| formula | symmetry | functional | N(EF) [per eV per atom] |
|---|---|---|---|
| Ti2Fe3Zn | P63/mmc | DFT-r2SCAN | 0.72 |